formula	symmetry	system	functional	remark	hole conductivity effective mass (directional harmonic mean) [m_0]
C$_{4}$H$_{4}$Br$_{2}$	#2	lattice parameters set to C$_{4}$H$_{4}$I$_{2}$ values	MS-PBEl	doubtful	4.562